[r²SCAN] LaCuO2 (space group Pnma, no. 62): volume of the unit cell = 260.3 Å³, number of formula units Z = 4
[r²SCAN] Rb2BaSn2O6 (space group I4/mmm, no. 139): volume of the conventional unit cell = 386.3 Å³, number of atoms in the cell = 22
[r²SCAN] Y2TiSnO7 (space group Imma, no. 74): volume of the unit cell (Z = 4) = 538.1 Å³, volume per atom = 12.23 Å³
[r²SCAN] Rh3Bi2Se2 (space group C2/m, no. 12): cell volume V (Z = 4) = 593.9 Å³